First-principles data

- Cu2Al2SSe3 (space group C2): DFT-LDA lowest optical-branch frequency at the BZ center (negative for an imaginary mode) 55.21 1/cm
- NiTiGe half-Heusler: r2SCAN meta-GGA highest polar longitudinal optical phonon frequency 328 1/cm
- MnCd2PbO6 (space group No. 14): r²SCAN+U heat of formation -1.40 eV atom⁻¹
- BiRaO2Br (space group No. 63): r²SCAN+rVV10 magnitude of the Br quadrupole coupling constant 6.14 MHz, highest nuclear quadrupole resonance frequency of bromine 3.09 MHz
- TlH2PO4 (space group P21/c), (100) surface, ending in half a plane of H over O: r2SCAN meta-GGA average surface energy 0.17 J/m2, average of the principal surface stresses (mean of both faces, tension positive) 0.1 N/m
- MnCuTe4 (space group No. 10): r²SCAN+rVV10 plasma frequency 3.50 eV, rms band velocity at the Fermi level 5.12 ×10⁵ m/s, ρ·λ 22.8 ×10⁻¹⁶ Ω m², smallest principal plasma frequency 3.11 eV, maximum plasma frequency 3.71 eV, ρλ along the most favorable axis 20.4 ×10⁻¹⁶ Ω m²
- Ga2BaO3S (space group No. 44), electrons as charge carriers: HSE06 with spin–orbit coupling absolute Seebeck coefficient S(T = 900 K) at doping level N = 1e+18 cm⁻³ -504 μV/K, absolute Seebeck coefficient S(T = 900 K) at doping level N = 1e+19 cm⁻³ -308 μV/K, absolute Seebeck coefficient S(T = 900 K) at doping level N = 1e+20 cm⁻³ -134 μV/K
- Cr2Te2BrCl (space group Pmm2), at 600 K: r²SCAN+rVV10 (remark: metallic, and in good metals electrons carry most of the heat; the lattice part leaves out scattering by electrons, so may be too high) κ_L 3.2 W/(m K), lattice thermal conductivity κ_pure of isotopically pure material 3.2 W/(m K), lattice thermal conductivity at a grain size of 100 nm 2.4 W/(m K), lattice contribution to the thermal diffusivity 2.0 mm²/s, constant-volume heat capacity 1.61 MJ/(m³ K), anharmonic phonon linewidth as a percentage of phonon frequency (weighted by heat capacity) 3.1
- V2CrFeO8 (space group No. 12): r²SCAN+U heat of formation -2.21 eV atom⁻¹
- Ba2GdTaO6 (barium gadolinium tantalum oxide) (space group No. 225): r2SCAN meta-GGA calculated E_g^dir 3.77 eV, calculated band gap with SOC 3.62 eV
- PtRh3Sr2 (space group No. 166), neutral antisite Rh on the Pt sublattice, 24-atom cell, from the pure elements: DFT (PBEsol) ΔE_f 1.16 eV
- Ti8In4BN3 (space group P-3m1): r2SCAN meta-GGA shear elastic modulus 89 GPa, elastic modulus (E) 220 GPa
- Ti2ZrSr3O9 (space group No. 164): r2SCAN meta-GGA electron band mass 0.74 m₀
- LiBa2AgBi2 (space group P-6m2): r2SCAN meta-GGA volume per atom 33.4 A^3/atom
- Sn5TlIr4TiSc4Li5 (space group No. 82): r²SCANh ε_s 29.3
- Mg3N2 (trimagnesium dinitride) (space group No. 206), at 300 K: r2SCAN meta-GGA cubic anharmonic force as a percentage of the harmonic force at classical thermal displacements 14, percent of heat-carrying phonon scattering due to four-phonon processes 2, percentage contribution of tunneling to thermal conductivity 7
- NiNa2H4 (space group No. 139): r²SCAN shifted to the HSE06 gap threshold energy for direct absorption of 1 per micrometer 2.78 eV, calculated energy difference ΔE (absorption onset minus band gap) 0.01 eV, threshold energy for direct absorption of 10 per micrometer 3.21 eV, direct-transition absorption coefficient α(589 nm) 0.00 per μm, ideal solar conversion efficiency of a 0.5 micron thick PV cell without phonon-assisted absorption 7.3 %
- Al3CdSb5 (space group No. 4): r²SCAN+rVV10 ρ 4.75 g cm⁻³, energy relative to competing phases 31 meV per atom, cohesive energy 3.09 eV atom⁻¹
- Hf3SSe3Te2 (space group No. 8), +1.6% biaxial strain in the (100) plane: DFT (PBEsol) DOS within ~0.2 eV of E_F 0.070 states/eV per atom
- HgPrRbTe3 (space group No. 63): r²SCAN+rVV10 shifted to the HSE06 gap index of refraction along a at a wavelength of 589 nm 3.38, index of refraction for b-polarized light (589 nm) 2.99, index of refraction for c-polarized light (589 nm) 3.35
- a-Al0.59Hf0.33Ta0.08O1.745: r2SCAN meta-GGA (remark: a learned potential made the glass) total dielectric constant (electronic + ionic) 12.4
- monolayer ZrSe2 on HfTe2: r²SCAN+rVV10 work per unit area to rigidly separate the interface 0.245 J/m2, vertical separation d_z at the interface 3.51 Å, work function Φ of the contact 4.86 eV, ΔE_vac on adding the sheet 0.344 eV
- MgCsH3 (space group No. 166), vacant Cs site, site 3a at 0 0 0: r²SCAN with HSE06 band edges (remark: further charges may be stable) zero-phonon transition energy for electron capture by the q = 0 defect 2.58 eV, relaxation energy for electron capture in charge state 0 2.85 eV
- 4H-SiC (space group P63mc), interstitial F: DD-RSH-CAM ε(+/-) − E_v 1.12 eV, E_c − ε(+/-) 2.24 eV
- Ru2Y3Ge3 (space group No. 63): r2SCAN meta-GGA resistivity at 300 K with current parallel to a 48 micro-ohm cm, resistivity ρ_b at T = 300 K 120 micro-ohm cm, c-axis resistivity at 300 K 110 micro-ohm cm
- Co5B2 (space group C2/c): DFT (PBEsol) average Co-site bond length (first coordination sphere) 2.030 Å
- Mn3O4F2 (space group No. 12): r²SCAN+U magnetisation μ_0M 0.88 T
- Al7Ag2Ca2Sr (space group No. 166): r2SCAN meta-GGA average QTAIM charge of Sr 1.34 e, average QTAIM charge of Ca 1.28 e, average QTAIM charge of Ag -1.28 e, average QTAIM charge of Al -0.19 e
- Mg2In2Se5 (space group P-3m1), at 300 K: r²SCAN+rVV10 50% thermal conductivity accumulation frequency 46 1/cm, 90% thermal conductivity accumulation frequency 83 1/cm
- amorphous Hf90Al10 oxide: r²SCAN+rVV10 (remark: a learned potential made the glass; this method failed its lab check; its conductivities tend to be low) Allen-Feldman thermal conductivity at 100 K 0.408 W/(m K), Allen-Feldman thermal conductivity at 150 K 0.564 W/(m K), Allen-Feldman thermal conductivity at 200 K 0.686 W/(m K), Allen-Feldman thermal conductivity at 250 K 0.776 W/(m K), Allen-Feldman thermal conductivity at 400 K 0.925 W/(m K), Allen-Feldman thermal conductivity at 500 K 0.972 W/(m K)
- Ti4GaSn (space group C2/m): r2SCAN meta-GGA unscreened Drude plasma frequency ħω_p 3.09 eV, smallest principal value of unscreened ħω_p 1.75 eV, energy of the lowest plasmon mode 16.68 eV, solar absorptivity of the opaque material 45 %, daylight transmittance of a 10 nm film 20 %, hyperbolic bandwidth 0.00 eV
- IrFr3H6 (space group No. 225): r2SCAN meta-GGA volume per atom 20.0 A^3/atom